crystal	symmetry	method	result
hexagonal SrAuAs	P-6m2, no. 187	HISS	unit cell volume (9 atoms) 222.2 Å³
triclinic Zn7Ta8WO28	P1, no. 1	r2SCAN meta-GGA	unit cell volume 548.2 Å³; number of formula units Z 1
orthorhombic Ti2TcO6	Imm2, no. 44	r2SCAN meta-GGA	unit cell volume 421.6 Å³; number of atoms in the cell 36
tetragonal Ti2Os3Si	I4/mmm, no. 139	r2SCAN meta-GGA	unit cell volume 333.6 Å³; number of formula units Z 4
hexagonal ZnSc3N2	P6_3/mmc, no. 194	r2SCAN meta-GGA	unit cell volume 171.6 Å³; number of atoms in the cell 12; volume per atom 14.30 Å³
zinc-blende ZnS	F-43m, no. 216	DFT (PBE)	unit cell volume 164.1 Å³; number of atoms in the cell 8
orthorhombic Y2Ir2Al	Immm, no. 71	r2SCAN meta-GGA	unit cell volume 201.7 Å³; number of atoms in the cell 10
trigonal Cu3O	P-31m, no. 162	r2SCAN-L	unit cell volume (Z = 2) 87.41 Å³
triclinic C16H20MnN2O18	P-1, no. 2	r2SCAN+U+rVV10	unit cell volume (57 atoms) 522.1 Å³
pyrite-type PdAs2	-	r2SCAN meta-GGA	unit cell volume (Z = 4) 218.9 Å³
monoclinic Y4Mg5Ni2	P2/m, no. 10	r2SCAN meta-GGA	unit cell volume (Z = 1) 268.9 Å³
monoclinic NbTiO4	Pc, no. 7	DFT (PBEsol)	unit cell volume 118.1 Å³; number of formula units Z 2